First-principles data

| crystal | symmetry | theory | ΔE$_f$ [eV per atom] | experiment |
|---|---|---|---|---|
| LaPt intermetallic | Fm$\bar{3}$m, #225 | PBE | -1.13 | LaPt (Cmcm): formation enthalpy -199 kJ/mol (298 K, high temperature calorimetry) |